DFT results

With r2SCAN, we obtain for Rh2CoSc3 in P4/mmm, #123 an energy above hull of 0.0 meV/atom, a cohesive energy of 5.43 eV/atom, a states at Fermi level of 0.31 per eV per atom, an unenhanced Sommerfeld coefficient of 4.38 mJ/(mol K²) and a density of 6.82 g/cm³.
With r2SCAN, we obtain for Au6Zn8Ge in R-3 an energy above hull of 44 meV/atom, a cohesive energy of 2.57 eV/atom, a states at Fermi level of 0.25 per eV per atom, an unenhanced Sommerfeld coefficient of 8.7 mJ/(mol K²), a density of 11.34 g/cm³ and a formation energy with spin-orbit coupling of -0.173 eV/atom.
With r2SCAN, we obtain for U2ScNa3S6 in C2/m, #12 an energy above hull of 15 meV/atom, a cohesive energy of 4.82 eV/atom, a states at Fermi level of 0.08 per eV per atom, an unenhanced Sommerfeld coefficient of 2.3 mJ/(mol K²), a density of 4.77 g/cm³ and a formation energy with spin-orbit coupling of -1.817 eV/atom.
Calculations on NbV6Sn6 in P6/mmm with r2SCAN yield an energy above hull of 14 meV/atom, a cohesive energy of 4.29 eV/atom, a states at Fermi level of 0.42 per eV per atom, an unenhanced Sommerfeld coefficient of 12.7 mJ/(mol K²), a density of 7.84 g/cm³ and a formation energy with spin-orbit coupling of -0.129 eV/atom.
Calculations on IrSe2 in Pnma with r2SCAN yield an energy above hull of 33 meV/atom, a cohesive energy of 4.44 eV/atom, a states at Fermi level of 0.25 per eV per atom, an unenhanced Sommerfeld coefficient of 1.77 mJ/(mol K²), a density of 9.75 g/cm³ and a formation energy with spin-orbit coupling of -0.380 eV/atom.
With r2SCAN, we obtain for PtHf3N in Cmcm, #63 an energy above hull of 0.0 meV/atom, a cohesive energy of 7.28 eV/atom, a states at Fermi level of 0.43 per eV per atom, an unenhanced Sommerfeld coefficient of 5.00 mJ/(mol K²), a density of 15 g/cm³ and a formation energy with spin-orbit coupling of -1.370 eV/atom.
Calculations on HfZr2N3 in Immm with r2SCAN yield an energy above hull of 40 meV/atom, a cohesive energy of 7.28 eV/atom, a states at Fermi level of 0.31 per eV per atom, an unenhanced Sommerfeld coefficient of 4.44 mJ/(mol K²), a density of 9.37 g/cm³ and a formation energy with spin-orbit coupling of -1.922 eV/atom.
With r2SCAN, we obtain for AlMoNb2 in P4/mmm, #123 an energy above hull of 98 meV/atom, a cohesive energy of 5.71 eV/atom, a states at Fermi level of 0.71 per eV per atom, an unenhanced Sommerfeld coefficient of 6.64 mJ/(mol K²) and a density of 7.61 g/cm³.
With r2SCAN, we obtain for NbZr3Sc2N6 in C2/m, #12 an energy above hull of 54 meV/atom, a cohesive energy of 6.95 eV/atom, a states at Fermi level of 0.25 per eV per atom, an unenhanced Sommerfeld coefficient of 7.2 mJ/(mol K²) and a density of 6.48 g/cm³.
With r2SCAN+rVV10, we obtain for GaCaSb in Cmcm, #63 an energy above hull of 0.0 meV/atom, a cohesive energy of 3.47 eV/atom, a states at Fermi level of 0.08 per eV per atom, an unenhanced Sommerfeld coefficient of 0.60 mJ/(mol K²), a density of 4.72 g/cm³ and a formation energy with spin-orbit coupling of -0.791 eV/atom.
Calculations on ZrMn2Ga4 in I4/mmm with r2SCAN yield an energy above hull of 55 meV/atom, a cohesive energy of 3.71 eV/atom, a states at Fermi level of 0.39 per eV per atom, an unenhanced Sommerfeld coefficient of 6.37 mJ/(mol K²) and a density of 7.34 g/cm³.
Calculations on Y4Mg3Ni2 in P2/m with r2SCAN yield an energy above hull of 0.0 meV/atom, a cohesive energy of 3.68 eV/atom, a states at Fermi level of 0.70 per eV per atom, an unenhanced Sommerfeld coefficient of 14.85 mJ/(mol K²) and a density of 4.19 g/cm³.
With r2SCAN, we obtain for Zn2Zr2Hf in P4/mbm, #127 an energy above hull of 75 meV/atom, a cohesive energy of 4.32 eV/atom, a states at Fermi level of 1.23 per eV per atom, an unenhanced Sommerfeld coefficient of 14.45 mJ/(mol K²), a density of 8.36 g/cm³ and a formation energy with spin-orbit coupling of -0.186 eV/atom.
With r2SCAN, we obtain for Rh4Zn2SnSi in P4/mmm an energy above hull of 38 meV/atom, a cohesive energy of 4.69 eV/atom, a states at Fermi level of 0.27 per eV per atom, an unenhanced Sommerfeld coefficient of 5.12 mJ/(mol K²), a density of 10.3 g/cm³ and a formation energy with spin-orbit coupling of -0.602 eV/atom.
With r2SCAN, we obtain for MgAu5Zn6 in Immm an energy above hull of 44 meV/atom, a cohesive energy of 2.54 eV/atom, a states at Fermi level of 0.22 per eV per atom, an unenhanced Sommerfeld coefficient of 6.1 mJ/(mol K²), a density of 12.29 g/cm³ and a formation energy with spin-orbit coupling of -0.246 eV/atom.
Calculations on Ga5PtSc in P4/mmm, #123 with r2SCAN yield an energy above hull of 26 meV/atom, a cohesive energy of 3.97 eV/atom, a states at Fermi level of 0.33 per eV per atom, an unenhanced Sommerfeld coefficient of 5.39 mJ/(mol K²), a density of 8.09 g/cm³ and a formation energy with spin-orbit coupling of -0.549 eV/atom.